Calculated properties

Calculations on BaBe<sub>2</sub>Pd<sub>3</sub> (space group P6/mmm) with r2SCAN meta-GGA yield a formation energy per atom of -0.5 eV per atom.

With r2SCAN+rVV10, we obtain for K2SnBr6 (space group R-3) a calculated E<sub>gap</sub> of 1.9 eV.

Calculations on C<sub>2</sub>Mo<sub>2</sub>V (space group Cm) with r2SCAN meta-GGA yield a magnetization M of 0.0 μB per atom.

Calculations on Fe2O3 (space group Cm) with r2SCAN+U (remark: the magnetic order is undecided) yield a magnetic polarization J of 0.52 T and a ferromagnetic stabilization energy relative to the lowest competing magnetic order of -192.9 meV per magnetic atom. Experiment gives Fe2O3 (γ, cubic spinel structure, Fd-3m) a saturation magnetisation of 0.503 T (powder).

With r2SCAN meta-GGA, we obtain for half-Heusler CoHfSb a DOS effective mass of electrons m<sub>de</sub> of 3.67 m₀, an effective electron mass m<sub>n</sub>* in the direction of lowest mass of 1.30 m₀, an electron effective mass in the heaviest direction of 1.30 m₀, an energy separation to the next conduction band at the CBM of 1.11 eV, a hole DOS mass of 6.53 m₀ and an effective hole mass m<sub>h</sub>* along the direction of smallest mass of 1.21 m₀.

With HSE06@PBE, we obtain for rock-salt BaSe (space group Fm-3m) (-0.5% biaxial strain in the (001) plane) a calculated direct gap E<sub>g</sub>,dir of 2.921 eV. Experiment gives unstrained BaSe (NaCl type, Fm-3m) a smallest direct gap of 3.66 eV (single crystal, 2 K, direct gap at X point).

Calculations on elpasolite F<sub>6</sub>InK<sub>2</sub>Na with HSE06@PBE yield a calculated direct gap E<sub>g</sub>,dir of 7.678 eV.

Calculations on F<sub>2</sub>MnNa<sub>2</sub>O<sub>4</sub>S (space group C2/m) with r2SCAN meta-GGA yield a maximum on-site magnetic moment of 4.12 μB, a magnetic polarization J of 0.00 T and a ferromagnetic stabilization energy relative to the lowest competing magnetic order of -8 meV per magnetic atom.

With PBE+U, we obtain for Ca6V3FeO12 (space group R32) a mean atomic volume of 12 Å3/atom.

Calculations on β-tin-type indium(III) antimonide with anisotropic Eliashberg theory in PBEsol yield an anisotropic Eliashberg T<sub>c</sub> of 5.3 K. In experiments on InSb (like A5), the superconducting temperature is 4.8 K (metastable, quenched from 170 kbar into liquid N2).

With PBE0@PBE, we obtain for CdZnS2 (space group R3m) a calculated E<sub>gap</sub> of 3.1 eV.

With LDA (VWN), we obtain for a 2D form of Janus SSeSn (2 layers thick) (remark: doubtful: it includes the strain energy of another functional's geometry) an energy of cleavage of 0.2 J m-2.